Computed values

Formula, Symmetry, Functional, Remark, Total magnetic moment [μB/formula unit]
Li2ZrO3, C2/m, DFT (r2SCAN), -, 0.00
Ra2PO2N2H, "P2_12_12_1, no. 19", r2SCAN+D4, -, 0.00
RaMnO3 (radium manganese oxide), "P6_3/mmc, no. 194", r2SCAN+U, -, 0.00
Cu3AsSeS3, "Cm, no. 8", DFT (r2SCAN), -, 0.00
Zr4Te3S, "P-6m2, no. 187", DFT (r2SCAN), -, 0.00
MnRuSn intermetallic, "P2_1/m, no. 11", DFT (r2SCAN), -, 0.00
CuFe(CO3)2, "P-1, no. 2", DFT (r2SCAN), the magnetic order is undecided, 0.00
CdGe2O5, C2/c, DFT (r2SCAN), -, 0.00